DFT results

Formula; Space group; Functional; Result
Ag3AuIn2; Cmmm; r2SCAN; "closest Au–In contact distance 2.90 Å; closest Ag–In contact distance 2.94 Å; Ag–Ag nearest-neighbor distance 2.96 Å"
TiNbMnCo; F-43m; r2SCAN; "closest Nb–Mn contact distance 2.61 Å; closest Ti–Co contact distance 2.61 Å"